First-principles data

At the rev-vdW-DF2 level, Re2Nb2S7Te (space group Pm) (uniaxial strain ∥ [010]: +1%) shows a computed smallest direct gap of 1.110 eV. At the r2SCAN shifted to the HSE06 gap level, pyrite-type platinum diphosphide shows a zero-frequency electronic refractive index of 3.98, a high-frequency dielectric constant of 15.8, a real part of the complex refractive index at 589 nm of 5.05, a direct absorption onset at α = 1 μm⁻¹ of 2.12 eV, a computed absorption onset relative to the band gap of 0.43 eV and a direct absorption onset at α = 10 μm⁻¹ of 2.38 eV. At the r2SCAN+U level, the (010) surface of BaCoP2O7 (space group P-1) (ending in CoO2 over O) shows a local magnetic moment of the topmost Co atoms of 2.58 Bohr magnetons. At the linear response in r2SCAN level, Sr2K3P (space group R-3m) (spin-orbit: if heavy) shows a r2SCAN electron-phonon coupling constant λ including any spin-orbit correction of 0.18. According to HSE06, Ba2Nb2O7 (space group C2/m) (at 12 GPa) has a lowest zone-centre optic mode frequency (negative when imaginary) of -56.73 cm-1. At the r2SCAN level, Cu2Ag2Co (space group I4/mmm) (+2% (001) biaxial strain) shows a magnetic moment of 0.36 μB per atom. According to r2SCAN, NiPtP (space group P21/m) has a N_3d(E_F) of Ni in states/(eV·Ni atom) of 0.45, a N_5d(E_F) of Pt in states/(eV·Pt atom) of 0.31 and a N_3p(E_F) of P in states/(eV·P atom) of 0.28. At the r2SCAN+rVV10 level, a neutral Fe vacancy (site 3 of 3) in Ti4Fe3Pd (space group P4/mmm) (32-atom cell, from the pure elements) (remark: doubtful: it includes the strain energy of another functional's geometry) shows a defect formation enthalpy ΔH_f of 1.48 eV.